Simulation summary

compound, space group, method, maximum altermagnetic splitting ΔE_max [eV], mean altermagnetic band splitting [eV], energy by which the lowest altermagnetic ordering is favored over its best non-AM competitor [meV per magnetic atom]
Ni2Ge3O6(CO3)2, C2/m, r2SCAN+U, 0.26, 0.053, -0.1